First-principles data

| Compound | Symmetry | System | Method | Result | experiment |
|---|---|---|---|---|---|
| NiHfP | No. 109 | - | r2SCAN | net spin moment 0.0 μB/atom | - |
| SrBa₂Sb₂ | No. 62 | - | r2SCAN | cell volume per atom 42 Å³/atom | - |
| 3R-CaSi₂(112̄0) | - | t_film = 9.5 Å | r2SCAN | surface energy σ 1.2 J m⁻² | - |
| OsSbP | No. 31 | - | r2SCAN | net spin moment 0.0 μB/atom | - |
| Ru₂ThGe₂ | No. 139 | - | r2SCAN | volumetric mass density 10.56 g/cm^3; energy relative to the most stable decomposition products -66 meV per atom; crystal binding energy relative to isolated atoms 6.00 eV/atom; Fermi-level density of states 0.45 per eV per atom | - |
| solid solution of 20% Ge in Si grown at 800 °C and containing 10^19.5 Ga dopant atoms per cm³ | - | - | Our DFT code (r²SCAN) | log10 p (cm^-3) 19.50; dopant supersaturation -0.295 eV | - |
| CoLiSi₂ | No. 63 | - | PBE | calculated band gap 0.0 eV | - |
| ordered Ta₀.₅Nb₀.₅S₃ | No. 6 | - | r2SCAN | solar absorption efficiency of a flat surface 56 %; localized surface plasmon resonance quality factor −ε_1/ε_2 at 633 nm 0.00; reflectance (633 nm) 44 %; daylight transmittance at a film thickness of 10 nm 58 % | - |
| MnGeF₈ | No. 44 | element: Li | r2SCAN | V_avg for Li intercalation 5.39 V; specific capacity Q at full Li insertion 94 mAh/g | - |
| CuI, doped with 10^16 cm⁻³ Li, grown at 350 °C with anion share 0.7 | - | - | VASP (PBEsol with hybrid band edges) | log10 p (cm^-3) 19.07; acceptor ionization energy E_A 0.150 eV; log10 of the compensating charge density in e/cm³ 18.17; log10 of the solid solubility limit in atoms/cm³ 21.44; dopant supersaturation -0.672 eV | - |
| Mo₃Fe₂Ca₂O₉ | No. 8 | - | r²SCAN+U | maximum local magnetic moment 3.87 μ_B; μ_0M_s 0.00 T; energy change from FM to the most stable non-FM ordering -109 meV per magnetic atom | - |
| 1T-VCl₂ | - | - | HSE06 | calculated min. direct gap 4.35 eV; volumetric mass density 2.68 g/cm^3 | density = 3.09 g/cm³ (hexagonal) |